When tetragonal K$_{2}$SeI$_{4}$ in I4/mmm, no. 139 is calculated with SevenNet-0 (machine-learned potential), the softest optical mode frequency at q = 0 (negative if unstable) is 27.25 cm⁻¹.

When triclinic P$_{4}$O$_{7}$S in P$\bar{1}$, no. 2 is calculated with r²SCAN+rVV10 shifted to the HSE06 gap, the photon energy hν at the 1 per micron onset of direct absorption is 5.36 eV, the calculated absorption onset relative to the band gap is 0.20 eV, the photon energy hν at the 10 per micron onset of direct absorption is 5.45 eV, the direct optical absorption coefficient α at λ = 589 nm is 0.00 per μm and the photovoltaic efficiency limit of a 0.5 μm film from direct optical transitions is 0.0 %.

We ran PBEsol+DMFT on a (110)-oriented slab of TiRh$_{2}$Al$_{3}$ (thickness: approx. 8 Å, indexing: ordered cell) and found that its largest local d moment surviving at long times in the paramagnet is 0.565 Bohr magnetons, its largest instantaneous d-shell moment m$_{inst}$ is 1.737 Bohr magnetons and its quasiparticle mass enhancement factor m*/m$_{b}$ is 1.266.

When monoclinic K$_{3}$Sc$_{2}$RhO$_{6}$ in C2/m, no. 12 is calculated with r²SCAN shifted to the HSE06 gap, the refractive index n for 589 nm light polarised normal to (001) is 1.92, the refractive index along the a axis at 589 nm is 2.07 and the index of refraction for b-polarized light (589 nm) is 2.07.

When monoclinic Na$_{2}$MgUSe$_{4}$ in P2/m, no. 10 is calculated with r²SCAN+rVV10, the N$_{v}$ at 300 K is 2.1e+20 per cm³, the separation of the two highest valence bands in the VBM spin channel is 0.40 eV and the depth of the opposite-spin valence-band top below the VBM is 1.27 eV.

We ran r²SCAN+rVV10 on tetragonal Ca$_{8}$BiAs$_{5}$ in I$\bar{4}$, no. 82 and found that its nearest-neighbour Ca–As distance is 2.93 Å and its nearest-neighbour Ca–Bi distance is 3.15 Å.

When hexagonal ZnS$_{2}$ in P6$_{3}$/mmc, no. 194 (scheme: MBD-FI, parts: layers) is calculated with HSE06+TS (on r²SCAN+rVV10's structures, with its gain from restacking), the interlayer binding energy at the HSE06+TS level is 23.1 meV Å⁻².

When tetragonal Ag$_{5}$Al$_{4}$ in I4/mmm, no. 139 is calculated with r2SCAN, the Fermi-level DOS projected onto Ag 4d orbitals (per eV per Ag atom) is 0.067 and the Fermi-level DOS projected onto Al 3p orbitals (per eV per Al atom) is 0.27.

When hexagonal SiP$_{2}$O$_{7}$ in P6$_{3}$/m, no. 176 is calculated with r2SCAN, the high-frequency dielectric constant ε$_{∞}$ used in the polaron model is 2.51, the static dielectric constant used in the polaron calculation is 5.8 and the average LO phonon energy is 110 meV.

We ran HSE06 on N substituting for S in rhombohedral AgBiS$_{2}$ in R$\bar{3}$m, no. 166 and found that its (0/1-) level relative to the valence band maximum is 0.00 eV and its (0/1-) level's depth below the conduction band minimum is 1.11 eV.

When monoclinic Sr$_{5}$N$_{2}$Se$_{2}$ in C2/m, no. 12 is calculated with r²SCAN+rVV10, the rms displacement of Sr along the a axis at 298 K is 0.104 Å, the rms displacement of Sr along the b axis at 298 K is 0.103 Å, the rms displacement of Sr along c at 298 K is 0.115 Å, the rms displacement of N along the a axis at 298 K is 0.113 Å, the rms displacement of N along the b axis at 298 K is 0.099 Å and the rms displacement of N along c at 298 K is 0.110 Å.

When tetragonal Ta$_{2}$V$_{2}$WMn in P4mm, no. 99 is calculated with PET-OMat-S (machine-learned potential), the formation energy is -0.09 eV atom⁻¹.

When Y2OsPt3Si4 in P-4m2 (+2.4% biaxial strain in the (001) plane, other dimensions held) is calculated with PBEsol, the density of electronic states g(E) within roughly 0.2 eV on either side of the Fermi level is 0.322 states/eV per atom, the strain energy E$_{s}$ is 22.83 meV/atom and the mean biaxial stress (tension positive) is 8.650 GPa.

We ran r2SCAN on orthorhombic CaGaO(BO$_{3}$) in Ccc2, no. 37 and found that its electron band mass is 0.52 m_e.

We ran r2SCAN on MgIr2Zn in C2/m and found that its mean imaginary dielectric constant ε₂ due to interband transitions at wavelengths of 800 to 2500 nm is 26.

We ran HSE06 on monoclinic CaCoAs$_{2}$O$_{7}$ in P2$_{1}$/c, no. 14 and found that its calculated smallest valence-to-conduction band separation at the same k-point is 4.04 eV.